Task: estimate the r²SCAN result for Li2CaHfF8 (I-4).
Answer: vibrational free energy (50 K) 57 meV/atom, vibrational free energy (100 K) 55 meV/atom, vibrational free energy (200 K) 46 meV/atom, vibrational free energy (298 K) 28 meV/atom, vibrational free energy (600 K) -64 meV/atom and vibrational free energy (1000 K) -244 meV/atom

Task: estimate the r2SCAN+U result for MnHf4(PO4)6 (R-3).
Answer: vibrational free energy (50 K) 90 meV/atom, vibrational free energy (100 K) 89 meV/atom, vibrational free energy (200 K) 80 meV/atom, vibrational free energy (298 K) 65 meV/atom, vibrational free energy (600 K) -13 meV/atom and vibrational free energy (1000 K) -168 meV/atom

Q: What does r²SCAN give for Ba2Fe2OS2F2 (I4/mmm)?
A: The vibrational free energy (50 K) is 36 meV/atom, the vibrational free energy (100 K) is 32 meV/atom, the vibrational free energy (200 K) is 16 meV/atom, the vibrational free energy (298 K) is -12 meV/atom, the vibrational free energy (600 K) is -137 meV/atom and the vibrational free energy (1000 K) is -363 meV/atom.

Q: What does r2SCAN+rVV10 give for Bi3InS6 (R3m)?
A: The vibrational free energy (50 K) is 28 meV/atom, the vibrational free energy (100 K) is 22 meV/atom, the vibrational free energy (200 K) is -1 meV/atom, the vibrational free energy (298 K) is -34 meV/atom, the vibrational free energy (600 K) is -181 meV/atom and the vibrational free energy (1000 K) is -435 meV/atom.